First-principles data

formula, space group, functional, ΔH_fus (DFT-corrected potential) [kJ/mol], solid-to-liquid volume change predicted by a DFT-corrected ML potential [%], temperature of fusion (T_fus) [K]
tetragonal BaCu8P4, I4/m, "PET-MAD corrected by r2SCAN, by thermodynamic integration", 200, 8.0, 1218